We ran PBE0 on CsAsF4 (space group P21) and found that its static dielectric constant ε_0 is 6.4.
When Li2SrGeTe4 (space group I-42m) is calculated with r2SCAN, the static dielectric constant ε_0 is 11.5.